Calculated properties

Crystal, Space group, Method, Energy above the ground-state hull [meV/atom], Cohesive energy [eV atom⁻¹], Density of states at the Fermi level [per eV per atom], Band-structure Sommerfeld coefficient γ_band [mJ/(mol K²)], Density [g/cm3], Formation enthalpy with spin-orbit coupling [eV atom⁻¹]
Y3Fe2Sn4, No. 2, r2SCAN, 85, 4.37, 0.38, 8.10, 6.67, -0.509